## triclinic C6H9N3O5 [No. 2]
r²SCAN+rVV10 results
energy above hull (E_hull): 147 meV per atom
cohesive energy (E_coh): 4.74 eV per atom
density: 1.67 g cm⁻³

## Mg(ClO4)2·4H2O [C2/m]
r²SCAN+rVV10 results
energy above hull (E_hull): 36 meV per atom
cohesive energy (E_coh): 3.36 eV per atom
density: 2.06 g cm⁻³

## monoclinic InIrBr6 [No. 5]
r²SCAN+rVV10 results
energy above hull (E_hull): 0.0 meV per atom
cohesive energy (E_coh): 3.10 eV per atom
density: 5.70 g cm⁻³
DFT+SOC formation energy: -0.704 eV per atom

## orthorhombic Rb2AgBr3Cl [No. 38]
r²SCAN+rVV10 results
energy above hull (E_hull): 49 meV per atom
cohesive energy (E_coh): 2.86 eV per atom
density: 3.73 g cm⁻³

## C9H18N2O2 [P-1]
r²SCAN+rVV10 results
energy above hull (E_hull): 70 meV per atom
cohesive energy (E_coh): 4.41 eV per atom
density: 1.25 g cm⁻³

## tetragonal K2Ac2Ti3O10 [No. 139]
r²SCAN results
energy above hull (E_hull): 0.0 meV per atom
cohesive energy (E_coh): 6.35 eV per atom
density: 6.02 g cm⁻³
DFT+SOC formation energy: -3.330 eV per atom

## monoclinic Cs6SI2Br2 [No. 12]
r²SCAN+rVV10 results
energy above hull (E_hull): 82 meV per atom
cohesive energy (E_coh): 2.91 eV per atom
density: 3.39 g cm⁻³
DFT+SOC formation energy: -1.666 eV per atom

## monoclinic FeGaSbO6 [No. 15]
r²SCAN+U results
energy above hull (E_hull): 178 meV per atom
density: 5.91 g cm⁻³
DFT+SOC formation energy: -1.555 eV per atom

## NaAlCrF6 [Imma]
r²SCAN+U results
energy above hull (E_hull): 89 meV per atom
density: 3.15 g cm⁻³

## SrAgGaF6 [P-31c]
r²SCAN results
energy above hull (E_hull): 68 meV per atom
cohesive energy (E_coh): 4.35 eV per atom
density: 4.81 g cm⁻³

## SrAg2(CO3)2 [P-3]
r²SCAN+rVV10 results
energy above hull (E_hull): 102 meV per atom
cohesive energy (E_coh): 5.23 eV per atom
density: 4.61 g cm⁻³

## rhombohedral Bi3Mn2Sb3O14 [No. 166]
r²SCAN+U results
energy above hull (E_hull): 0.0 meV per atom
density: 7.68 g cm⁻³
DFT+SOC formation energy: -1.618 eV per atom

## triclinic C19H12N2O2S [No. 2]
r²SCAN+rVV10 results
energy above hull (E_hull): 321 meV per atom
cohesive energy (E_coh): 5.33 eV per atom
density: 1.54 g cm⁻³

## orthorhombic CsGdCdS3 [No. 63]
r²SCAN+rVV10 results
energy above hull (E_hull): 9 meV per atom
cohesive energy (E_coh): 4.28 eV per atom
density: 4.83 g cm⁻³

## monoclinic CoAsO4 [No. 12]
r²SCAN+U+rVV10 results
energy above hull (E_hull): 87 meV per atom
density: 5.36 g cm⁻³

## RbBC4N4 [I41/a]
r²SCAN results
energy above hull (E_hull): 393 meV per atom
cohesive energy (E_coh): 5.69 eV per atom
density: 1.79 g cm⁻³
expt.: density 1.764 g/cm³ (tetragonal, calculated from X-ray cell)

## triclinic C32H30N2O8 [No. 1]
r²SCAN+rVV10 results
energy above hull (E_hull): 245 meV per atom
cohesive energy (E_coh): 5.04 eV per atom
density: 1.39 g cm⁻³

## MgVP2O7 [P-1]
r²SCAN+U results
energy above hull (E_hull): 47 meV per atom
density: 3.41 g cm⁻³

## monoclinic CaSc2Po4 [No. 10]
r²SCAN+rVV10 results
energy above hull (E_hull): 26 meV per atom
cohesive energy (E_coh): 4.15 eV per atom
density: 6.86 g cm⁻³
DFT+SOC formation energy: -1.125 eV per atom

## InAtBr [Cm]
r²SCAN+rVV10 results
energy above hull (E_hull): 36 meV per atom
density: 5.57 g cm⁻³
DFT+SOC formation energy: -0.596 eV per atom

## gratonite (Pb9As4S15)
r²SCAN+rVV10 results
energy above hull (E_hull): 3 meV per atom
cohesive energy (E_coh): 3.58 eV per atom
density: 6.17 g cm⁻³
DFT+SOC formation energy: -0.423 eV per atom
expt.: density 6.22 g/cm³ (gratonite)

## FrSnSe3 [P-1]
r²SCAN+rVV10 results
energy above hull (E_hull): 0.0 meV per atom
density: 5.56 g cm⁻³
DFT+SOC formation energy: -0.794 eV per atom

## rhombohedral Pb3As2Te2S4 [No. 166]
r²SCAN+rVV10 results
energy above hull (E_hull): 37 meV per atom
cohesive energy (E_coh): 3.34 eV per atom
density: 6.72 g cm⁻³
DFT+SOC formation energy: -0.297 eV per atom

## rhombohedral AgMg2NpO6 [No. 146]
r²SCAN results
energy above hull (E_hull): 93 meV per atom
cohesive energy (E_coh): 5.12 eV per atom
density: 6.60 g cm⁻³
DFT+SOC formation energy: -2.393 eV per atom